Simulation summary

PBE run on hexagonal Fe₄MnNb (P6̄m2, no. 187) (remark: another spin order may be lower) finished: net moment per formula unit = 9.94 μB
HSE06 run on cubic VHfF₆ (Fm3̄m, no. 225) finished: net moment per formula unit = 0.00 μB
r2SCAN run on tetragonal AgNiLu₂ (P4/mmm, no. 123) finished: net moment per formula unit = 0.00 μB
r2SCAN+rVV10 run on monoclinic Cd₂SbP₂I (C2/c, no. 15) finished: net moment per formula unit = 0.00 μB
r2SCAN run on Ni5Pt6Sn (Immm) finished: net moment per formula unit = 5.8 μB
HSEsol run on orthorhombic Hf₂BiRbO₆ (Pmm2, no. 25) finished: net moment per formula unit = 0.00 μB
r2SCAN run on tetragonal AlBeBS₄ (I4̄, no. 82) finished: net moment per formula unit = 0.00 μB
r2SCAN run on tetragonal Nb₃Ta₅ (P4/mmm, no. 123) finished: net moment per formula unit = 0.00 μB
r2SCAN run on Hg-1234 (HgCu₄Ca₃Ba₂O₁₀) finished: net moment per formula unit = 0.00 μB
r2SCAN run on L12 Pd3Fe (Pm-3m) finished: net moment per formula unit = 4.40 μB
r2SCAN+D4 run on monoclinic TeSO₆ (C2/m, no. 12) finished: net moment per formula unit = 0.00 μB
r2SCAN+rVV10 run on monoclinic PuNp₂Rb₂Se₆ (C2/m, no. 12) finished: net moment per formula unit = 0.00 μB
r2SCAN+D4 run on triclinic Al₂Hg₉Ge₄F₂₄ (P1̄, no. 2) finished: net moment per formula unit = 0.00 μB
LDA run on Mn2PtZn (P4mm) (remark: not the ground state) finished: net moment per formula unit = 6.41 μB
r2SCAN+rVV10 run on rhombohedral AgYSe₂ (R3̄m, no. 166) finished: net moment per formula unit = 0.00 μB
r2SCAN run on hexagonal SnPtGd (P6̄2m, no. 189) finished: net moment per formula unit = 7.21 μB
r2SCAN+rVV10 run on rhombohedral Cd₃Li₂Cl₈ (R3̄m, no. 166) finished: net moment per formula unit = 0.00 μB
r2SCAN run on tetragonal Mn₂W₃ (P4/mmm, no. 123) finished: net moment per formula unit = 2.92 μB
HISS run on orthorhombic FeLi₄N₂ (Immm, no. 71) (remark: doubtful: this method may have relaxed the cell to another structure than the given one) finished: net moment per formula unit = 2.42 μB
r2SCAN run on trigonal Co₃Si₂Ge (P3̄m1, no. 164) (remark: another spin order may be lower) finished: net moment per formula unit = 2.79 μB
r2SCAN+rVV10 run on (HF)2(CO2) (Cm) finished: net moment per formula unit = 0.00 μB
r2SCAN+rVV10 run on cubic TlCs₂SbCl₆ (Fm3̄m, no. 225) finished: net moment per formula unit = 0.00 μB
r2SCAN run on rhombohedral MnNi₃Rb₂F₁₂ (R3̄m, no. 166) (remark: another spin order may be lower) finished: net moment per formula unit = 9.0 μB
r2SCAN run on rhombohedral InGdCl₆ (R3̄, no. 148) finished: net moment per formula unit = 7.00 μB
HSE06+D3 run on CdZnTeSe (R3m) finished: net moment per formula unit = 0.00 μB
optB86b-vdW run on orthorhombic Mn₄Sr₂Si₃Ge (Amm2, no. 38) (remark: doubtful: the result may owe much to the strain of another method's geometry; another spin order may be lower) finished: net moment per formula unit = 12.03 μB
r2SCAN run on tetragonal VZrSi (P4/nmm, no. 129) (remark: the magnetic order is undecided) finished: net moment per formula unit = 0.00 μB
r2SCAN run on Li3Cr3V2S8 (P-3m1) finished: net moment per formula unit = 9.00 μB
r2SCAN+rVV10 run on hexagonal Be₄OF₆ (P6₃mc, no. 186) finished: net moment per formula unit = 0.00 μB
r2SCAN run on trigonal BiBeSrH (P3m1, no. 156) finished: net moment per formula unit = 0.00 μB
r2SCAN run on hexagonal GaCdLa (P6₃/mmc, no. 194) finished: net moment per formula unit = 0.11 μB
r2SCAN+rVV10 run on triclinic Pd₂Li₃Br₇ (P1̄, no. 2) finished: net moment per formula unit = 0.00 μB